AgPbAsS3 (P21/c), Ge on As's site | r²SCAN with HSE06 band edges (remark: further charges may be stable) | transition level above valence band (+1/-1): 0.58 eV | transition level below conduction band (+1/-1): 1.50 eV
Ta2V3Rh (P63/mmc) | r2SCAN | unscreened plasma energy of free electrons: 3.16 eV | least unscreened plasma energy over polarisations: 2.61 eV | lowest plasmon: 9.05 eV | sunlight absorbed by an opaque piece: 38 % | daylight through a 10 nm film: 14 % | width of hyperbolic range: 0.00 eV
BaZn2SnBi (P4/nmm) | r²SCAN+rVV10 | energy of formation: -0.5 eV/atom
ScTaRu2 (Fm-3m) | r2SCAN | shear modulus: 111 GPa | Young's modulus: 286 GPa | Poisson ratio: 0.28 | density: 11.2 g/cm³ | hydrostatic bulk modulus: 220 GPa | universal anisotropy index: 0.35
Ir(HF2)F4 (C2/m) | r²SCAN+rVV10 | volume: 12 Å³/atom
CaSb2 (Cmcm) | r²SCAN+rVV10 | mean Bader charge (Ca): 1.38 e | mean Bader charge (Sb): -0.69 e
ZrAs2Se (P4mm) | r²SCAN+rVV10 | absorption of a small sphere in water (400 to 700 nm): 13 μm²/μm³ | absorption of a small sphere in water (700 to 1350 nm): 4.1 μm²/μm³
Ca2Au6Ge (Fm-3m) | r2SCAN | nearest neighbours (Au–Ge): 2.52 Å | nearest neighbours (Ca–Au): 3.23 Å
Sr2RhO5 (P212121) | r2SCAN | bulk modulus: 91 GPa
V5S4 (I4/m), Na_{V} defect (7-fold site), 1 in every 15 substituted | r2SCAN | substitution energy: 1.4 eV
Ga2TeS2 (Cc), N_{Te} defect, at the allowed chemical potentials that minimize its formation energy | r²SCAN+rVV10 with HSE06 band edges (remark: further charges may be stable) | formation energy with Fermi level at valence band top (charge +1): 3.71 eV | formation energy with Fermi level at valence band top (charge 0): 2.74 eV | formation energy with Fermi level at valence band top (charge -1): 2.88 eV
In substituting for Ge at the NiGe(010)/Ge(001) interface, 2D concentration of 0.78×10¹⁴ atoms per cm² | r2SCAN (remark: the Fermi level reaches a band edge; an idealized interface; this method failed its lab check) | shift of the electron barrier (doped less clean): 0.01 eV
LaNi4Ga (Cmmm) | r2SCAN | calculated band gap: 0.0 eV
AgAuZn2 (Fm-3m) | r2SCAN | states at the Fermi level: 0.23 per eV per atom
Tl2TiFCl4 (P4/mmm) | HSE06 | largest spin moment on one atom: 0.879 μB
YRe4Si2 (P42/mnm) | r²SCAN+D3(BJ) | calculated band gap: 0.0 eV